Task: estimate the r2SCAN+rVV10 result for SrY5Bi6 [C2/m].
Answer: worst-axis ρ_0λ 46.3 ×10⁻¹⁶ Ω m²

Q: What does r2SCAN meta-GGA give for CuIn2Se3I [Cm]?
A: The modulus of rigidity (G) is 16 GPa and the E is 42 GPa.

Task: estimate the r2SCAN+rVV10 result for La₆In₂ON [No. 225] (remark: metallic, and in good metals electrons carry most of the heat).
Answer: K/μ 1.63, longitudinal elastic wave velocity (v_l) 4.36 km s⁻¹, shear-wave speed c_s 2.53 km s⁻¹, average speed of sound 2.81 km s⁻¹, Debye temperature (Θ_D) 281 K and minimum lattice contribution to the thermal conductivity 0.59 W/(m·K)

Task: estimate the r2SCAN+U result for SrNiTeO6 [P312].
Answer: modulus of rigidity (G) 55 GPa and E 141 GPa

Q: What does r2SCAN+D3(BJ) give for Pt₅S₃Se₆Te [No. 156] ((0001) biaxial strain, ε = +1.5%)?
A: The electronic DOS in a window of about ±0.4 eV centered on the Fermi energy is 0.250 states/eV per atom, the strain-induced change in total energy is 5.091 meV/atom and the average in-plane stress (tensile positive) is 2.620 GPa.

Task: estimate the r2SCAN+rVV10 result for AlScOxNy glass (Al:Sc = 80:20, O:N = 65:35) (remark: a learned potential made the glass; this method failed its lab check; its conductivities tend to be low).
Answer: AF thermal conductivity at 100 K 0.559 W/(m·K), AF thermal conductivity at 150 K 0.882 W/(m·K), AF thermal conductivity at 200 K 1.13 W/(m·K), AF thermal conductivity at 250 K 1.30 W/(m·K), AF thermal conductivity at 400 K 1.59 W/(m·K) and AF thermal conductivity at 500 K 1.69 W/(m·K)

Task: estimate the r2SCAN meta-GGA result for Ir₂ZnGa [No. 123] (remark: metallic, and in good metals electrons carry most of the heat).
Answer: electronic heat conductivity λ_e at 300 K by the Wiedemann–Franz–Lorenz law 240 W/(m·K), K/μ 2.23, longitudinal elastic wave velocity (v_l) 4.95 km s⁻¹, shear-wave speed c_s 2.62 km s⁻¹, average speed of sound 2.93 km s⁻¹, Debye temperature (Θ_D) 365 K and minimum lattice contribution to the thermal conductivity 0.99 W/(m·K)

Task: estimate the r2SCAN meta-GGA result for Mg₈Co [No. 139].
Answer: magnetic moment per atom 0.0 μ_B/atom

Q: What does r2SCAN+SOC give for Fe₃Pd₂ [No. 123]?
A: The spin contribution to the magnetization is 1.71 T.

Task: estimate the r2SCAN+rVV10 with HSE06 band edges result for LiGa(111)/CaUO₄(011̄2) (remark: this method failed a lab check: a barrier's change between two metals on one substrate).
Answer: electron injection barrier 0.47 eV and hole injection barrier 3.11 eV

Q: What does r2SCAN+rVV10 give for Fr₃Rb₂Br₅ [No. 12]?
A: The theoretical band gap is 4.5 eV.

Task: estimate the r2SCAN+U result for CsWTcO₅F [No. 74].
Answer: largest site-resolved magnetic moment 1.56 μ_B, μ_0M_s 0.00 T and FM stabilisation energy against the most favourable competing order -23 meV per magnetic atom

Task: estimate the HSE06 hybrid DFT result for Sr₂CaSe₃ [No. 164].
Answer: theoretical E_g (direct) 3.817 eV and harmonic average of the effective mass of holes over crystal directions 0.424 m_0

Task: estimate the HSE06 hybrid DFT result for the In 3d5/2 photoelectron line of InGaN₂ [No. 26].
Answer: binding energy below the valence band edge 440.17 eV

Task: estimate the r2SCAN+rVV10 result for PbSbF₇ [No. 2].
Answer: bulk modulus B_0 40 GPa

Task: estimate the r2SCAN+U result for CuMg₁₄NiO₁₆ [No. 47].
Answer: E_hull 16 meV/atom and density 4.01 g/cm^3